Calculated properties

Within DFT-r2SCAN, Y6GeP2S3 (space group C2/m) is found to have a single-crystal elastic constant C46 of -9.0 GPa.